Computed values

IrGa3 [P42/mnm], compare: mixture; PBEsol against the same mixture relaxed again; formation energy with respect to competing phases (PBEsol) 34 meV/atom
Ce2Fe6Be11 [R-3m], compare: mixture; PBEsol against the same mixture relaxed again; formation energy with respect to competing phases (PBEsol) 144 meV/atom
Sr5Te2S3 [R-3m], compare: mixture; PBEsol against the same mixture relaxed again; formation energy with respect to competing phases (PBEsol) 35 meV/atom
PbB2O4 [Pbcn, No. 60], compare: mixture; PBEsol against the same mixture relaxed again; formation energy with respect to competing phases (PBEsol) 53 meV/atom